Simulation summary

At the SCAN+rVV10 level, InGa2B2P5 (R3m) shows an atomic volume of 17.5 Å3/atom.

At the DFT (LDA) level, a sheet of Ga2SeS shows an electron affinity of 4.00 eV.

At the r²SCAN with HSE06 band edges level, a vacancy on the sulfur sublattice (V_S) in Zn3SeS2 (Cc) (site 4a at 0.39 0.25 0.63) (remark: further charges may be stable) shows a zero-phonon line (ZPL) for electron capture at q = +1 of 1.86 eV, a Franck–Condon shift for electron capture at charge +1 of 1.17 eV, a mean phonon energy ħω for electron capture at q = +1 of 13 meV, a lower-bound Huang-Rhys factor for capture of an electron by the defect with charge +1 of 88.8, a classical activation energy for non-radiative electron capture by a centre of charge +1 of 0.10 eV and an emission maximum assuming radiative electron capture by a center of charge +1 of 0.69 eV.

According to r²SCAN+rVV10, Tl2U3Te6 (C2/m) has an electronic density of states N(EF) with SO coupling of 0.40 per eV per atom.

At the DFT-r2SCAN level, Sc2PdSi3 (Fmmm) shows a scandium 3d density of states at the Fermi energy per eV per scandium atom of 0.86, a palladium 4d density of states at the Fermi energy per eV per palladium atom of 0.18 and a silicon 3p density of states at the Fermi energy per eV per silicon atom of 0.16.

According to r²SCAN + SOC, BiScSe3 (R3m) (remark: The undoped crystal's own electrons and holes change the coefficient by 10 μV/K or more up to 10¹⁸ per cm³ at 600 K and up to 10¹⁹ at 900 K, and the second set's often at heavier doping and lower temperature too. Those values hang on the gap, and on giving electrons and holes the same relaxation time. r2SCAN usually makes a gap too narrow. HSE06 gives these bands a gap of 0.65 eV) has an intrinsic thermopower at 900 K of 60 μV K⁻¹.

According to r²SCAN+rVV10 with HSE06 band edges, the orthorhombic Ni2Si(001)/monoclinic BaBiO3(111) interface (remark: this method failed a lab check: a barrier's change between two metals on one substrate) has an Ec − EF at the interface of 0.06 eV and an EF − Ev at the interface of 0.53 eV.

At the DFT-r2SCAN level, LaZnAl (Ima2) shows a formation enthalpy of -0.47 eV atom⁻¹.

According to r²SCAN with HSE06 band edges, tantalum substituting for silicon (Ta_Si) in HfSiO4 (hafnium orthosilicate) (I41/amd) (remark: further charges may be stable) has a ZPL energy for hole capture by the 0 charge state of 5.18 eV, an E_rel (h⁺ capture at q = 0) of 1.30 eV, a ⟨ħω⟩ (h⁺ capture, initial q = 0) of 70 meV, a lower limit on the Huang–Rhys factor for hole capture by a center of charge 0 of 18.5, a classical barrier height Eb for nonradiative h⁺ capture at q = 0 of 2.91 eV and a vertical emission energy for radiative hole capture by the 0 state of 3.89 eV.

According to DFT-r2SCAN, InSn5 (Cmmm) has a principal component of the electric field gradient at the indium site of 3.27 ×10²¹ V/m², an indium electric field gradient (EFG) asymmetry parameter of 0.45, a size of the In NMR quadrupolar coupling CQ of 61.0 MHz and a maximum indium nuclear quadrupole resonance (NQR) frequency of 10.0 MHz.

At the DFT-r2SCAN level, CsBiNb2O7 (Pmc21) shows a C44 of 67.6 GPa, a C55 of 29.6 GPa and a C66 of 31.1 GPa.

According to DD-PBE0, Na2Hf2O5 (C2/m) (+1.5% uniaxial strain along [100]) has a calculated Eg (direct) of 6.673 eV.